Calculated properties

- CuPSe2 (P21/c): the single-layer tool (HSE06, on r2SCAN+rVV10's structure) isolated monolayer bandgap (HSE06) 2.11 eV